tetragonal Mg2Ru2Sn (No. 127) by DFT (PBEsol) → unit cell volume 179.7 Å³, number of formula units Z 2
monoclinic MgCdHgSe3 (No. 8) by DFT (PBEsol) → unit cell volume (Z = 2) 333.0 Å³, volume per atom 27.75 Å³
rhombohedral Ce2Mg2Al6C7 (No. 166) by r2SCAN meta-GGA → unit cell volume (hexagonal axes, 51 atoms) 646.2 Å³, volume per atom 12.67 Å³
trigonal Cs2In2Mn2O7 (No. 162) by PBE+U → volume of the conventional unit cell 203.3 Å³, number of formula units Z 1
rhombohedral KAgF6 (No. 166) by r2SCAN meta-GGA → volume of the unit cell (hexagonal axes, Z = 3) 351.5 Å³, volume per atom 14.65 Å³
rhombohedral TlMg2OsO6 (No. 146) by HSE06 hybrid DFT → cell volume V (hexagonal axes, Z = 3) 337.5 Å³, volume per atom 11.25 Å³
AlB2-type zirconium diboride by SCAN+rVV10 → cell volume V (Z = 1) 30.64 Å³
orthorhombic GeSiO4 (No. 65) by PET-OMAD-S (machine-learned potential) → conventional cell volume 103.4 Å³, number of formula units Z 2, volume per atom 8.616 Å³
rhombohedral Mo3IrPtAl3 (No. 146) by MACE-MPA-0 (machine-learned potential) → cell volume (hexagonal axes) 360.8 Å³, number of atoms in the cell 24, volume per atom 15.03 Å³
MnInGaTe4 (I-4) by PET-OMat-S (machine-learned potential) (remark: not the ground state) → volume of the conventional unit cell 475.3 Å³, number of formula units Z 2
monoclinic Ag2Ni3Sn2 (No. 12) by DFT (PBE) → volume of the conventional unit cell (Z = 2) 246.9 Å³
WMoSe4 (Pmma) by PBE+D3(BJ) → unit cell volume 237.0 Å³, number of formula units Z 2
cubic SnPb3Ge4 (No. 215) by MACE-MPA-0 (machine-learned potential) → unit cell volume 250.2 Å³, number of formula units Z 1, volume per atom 31.27 Å³
orthorhombic LiFe5O4F8 (No. 65) by PBE+U → volume of the conventional unit cell (36 atoms) 402.8 Å³
PdFe (Pm-3m) by DFT (PBE) (remark: not the ground state) → unit-cell volume (Z = 1) 28.72 Å³, volume per atom 14.36 Å³
cubic La3MgN (No. 221) by r2SCAN meta-GGA → cell volume V 139.1 Å³, number of formula units Z 1, volume per atom 27.83 Å³
monoclinic GeSSe (No. 7) by DFT-LDA → unit-cell volume 284.1 Å³, number of atoms in the cell 12
CuAl2-type Ta2Ni by r2SCAN+rVV10 → unit cell volume 183.8 Å³, number of formula units Z 4
monoclinic potassium hexafluorohafnate (K2HfF6) (No. 15) by DFT-LDA → cell volume V 474.1 Å³, number of formula units Z 4
tetragonal palladium(II) selenide (PdSe) (No. 131) by r2SCAN meta-GGA → volume of the conventional unit cell 87.49 Å³, number of formula units Z 2
KS3 (P21/c) by r2SCAN+rVV10 → cell volume V (32 atoms) 851.2 Å³
tetragonal Pb3CGe2 (No. 119) by HSE12s → unit cell volume 321.2 Å³, number of atoms in the cell 12
NbCrMo (Imma) by OFR2 → unit-cell volume (Z = 4) 182.4 Å³
CaGaON (Pca21) by HSE06 hybrid DFT → cell volume V 223.5 Å³, number of atoms in the cell 16, volume per atom 13.97 Å³